DFT results

When monoclinic strontium pyroborate (100) deposited on cubic calcium fluoride (110), fit 2 is calculated with r²SCAN+rVV10 with HSE06 band edges, the valence-band offset (film minus the substrate) is 3.08 eV and the conduction-band offset (film minus the substrate) is -0.245 eV.

We ran r²SCAN+rVV10 with HSE06 band edges on trigonal germanium nitride (101̄0) deposited on hexagonal molybdenum diselenide (0001) and found that its valence-band offset (film minus the substrate) is -0.0260 eV and its conduction-band offset (film minus the substrate) is 2.40 eV.

When rhombohedral NaErS₂(101̄4) deposited on tetragonal tin dioxide (100) is calculated with r²SCAN+rVV10 with HSE06 band edges (remark: 4f levels left out), the valence-band offset (film minus the substrate) is 2.53 eV and the conduction-band offset (film minus the substrate) is 2.81 eV.

We ran r²SCAN+rVV10 with HSE06 band edges on F-43m BeS(100) on Pnma Sr3SiO(010), fit 4 and found that its valence-band offset (film minus the substrate) is -4.15 eV and its conduction-band offset (film minus the substrate) is -0.751 eV.

We ran r²SCAN+rVV10 with HSE06 band edges on cubic barium telluride (100) deposited on rhombohedral RbErO₂(0001) (remark: 4f levels left out) and found that its valence-band offset (film minus the substrate) is -1.24 eV and its conduction-band offset (film minus the substrate) is -4.29 eV.

We ran r²SCAN+rVV10 with HSE06 band edges on cubic gallium antimonide (110) deposited on tetragonal zirconium silicate (100) and found that its valence-band offset (film minus the substrate) is 4.62 eV and its conduction-band offset (film minus the substrate) is -1.25 eV.

We ran r²SCAN+rVV10 with HSE06 band edges on cubic calcium selenide (100) deposited on trigonal SrZn₂P₂(0001) and found that its valence-band offset (film minus the substrate) is -0.90 eV and its conduction-band offset (film minus the substrate) is 0.51 eV.

We ran r²SCAN+rVV10 with HSE06 band edges on cubic gallium nitride (110) deposited on cubic yttrium platinum antimonide (110) and found that its valence-band offset (film minus the substrate) is -2.60 eV and its conduction-band offset (film minus the substrate) is -0.24 eV.

We ran r²SCAN+rVV10 with HSE06 band edges on F-43m YNiSb(110) on F-43m GaSb(110) and found that its valence-band offset (film minus the substrate) is 0.33 eV and its conduction-band offset (film minus the substrate) is 0.12 eV.

We ran r²SCAN+rVV10 with HSE06 band edges on I-43d Bi4Si3O12(110) on F-43m SiC(110) and found that its valence-band offset (film minus the substrate) is -2.12 eV.

We ran r²SCAN+rVV10 with HSE06 band edges on hexagonal cadmium selenide (101̄0) deposited on orthorhombic SrCaSi(001) and found that its valence-band offset (film minus the substrate) is -1.61 eV and its conduction-band offset (film minus the substrate) is -0.998 eV.

When orthorhombic tantalum(V) nitride (001) deposited on cubic LuNiSb(110) is calculated with r²SCAN+rVV10 with HSE06 band edges, the valence-band offset (film minus the substrate) is -2.25 eV and the conduction-band offset (film minus the substrate) is -0.356 eV.

We ran r²SCAN+rVV10 with HSE06 band edges on tetragonal zirconium silicate (100) deposited on tetragonal magnesium fluoride (110) and found that its valence-band offset (film minus the substrate) is 1.51 eV and its conduction-band offset (film minus the substrate) is -1.63 eV.

We ran r²SCAN+rVV10 with HSE06 band edges on hexagonal SrAgP(101̄0) deposited on tetragonal InGaP₂(100) [zincblende (110)] and found that its valence-band offset (film minus the substrate) is 0.986 eV and its conduction-band offset (film minus the substrate) is 0.149 eV.

We ran r²SCAN+rVV10 with HSE06 band edges on rhombohedral lithium tantalate (112̄0) deposited on cubic lanthanum hafnate (110) and found that its valence-band offset (film minus the substrate) is -0.60 eV and its conduction-band offset (film minus the substrate) is -1.26 eV.

We ran r²SCAN+rVV10 with HSE06 band edges on cubic potassium fluoride (100) deposited on orthorhombic cesium peroxide (010), fit 4 and found that its valence-band offset (film minus the substrate) is -4.64 eV and its conduction-band offset (film minus the substrate) is 0.529 eV.